Computed values

When mobile electrons in Ga3O7SrY [No. 35] is calculated with r²SCAN + spin-orbit coupling, the 900 K Seebeck coefficient when doped to 1e+18 carriers per cubic centimeter is -519 μV K⁻¹, the 900 K Seebeck coefficient when doped to 1e+19 carriers per cubic centimeter is -322 μV K⁻¹ and the 900 K Seebeck coefficient when doped to 1e+20 carriers per cubic centimeter is -144 μV K⁻¹.